DFT results

At the r2SCAN+D3(BJ) level, S4SnW (Cm) shows an average distance from the Sn site to its 6 nearest neighbors of 2.649 Å.